Calculations on Tb2Ni2O7 (Fd-3m) (temperature: 300, grain: 50) with r2SCAN+U yield a lattice thermal conductivity in its best direction at 300 K by the Boltzmann equation in r2SCAN+U of 8.76 W/(m K), a mean lattice thermal conductivity with one isotope of each element at 300 K by the Boltzmann equation in r2SCAN+U of 8.79 W/(m K), a share of the heat-carrying phonons' scattering that is by four-phonon collisions at 300 K by the Boltzmann equation in r2SCAN+U of 8.2 %, a free path beyond which half of the heat is carried at 300 K by the Boltzmann equation in r2SCAN+U of 92.9 nm, a lattice thermal conductivity along a at 300 K by the Boltzmann equation in r2SCAN+U of 8.76 W/(m K) and a lattice thermal conductivity along b at 300 K by the Boltzmann equation in r2SCAN+U of 8.76 W/(m K). With r2SCAN+U, we obtain for ScAl2MoO6 (R-3m) (temperature: 300, grain: 20) (remark: without scattering by spins) a lattice thermal conductivity in its best direction at 300 K by the Boltzmann equation in r2SCAN+U of 28.73 W/(m K), a mean lattice thermal conductivity with one isotope of each element at 300 K by the Boltzmann equation in r2SCAN+U of 24.94 W/(m K), a lattice thermal conductivity along a at 300 K by the Boltzmann equation in r2SCAN+U of 28.73 W/(m K), a lattice thermal conductivity along b at 300 K by the Boltzmann equation in r2SCAN+U of 28.73 W/(m K) and a lattice thermal conductivity along c at 300 K by the Boltzmann equation in r2SCAN+U of 16.22 W/(m K).